First-principles data

crystal	symmetry	case	method	isomer shift against NpAl2 (Np) [mm/s]
K2PbNp3S8	R3m	237Np Mössbauer spectrum	r2SCAN+rVV10	-3